Computed values

According to r2SCAN+U+rVV10, K3CoCl5 (I4/mcm, no. 140) has an energy above the hull (EAH) of 4 meV/atom and a mass per unit volume of 2.45 g cm⁻³.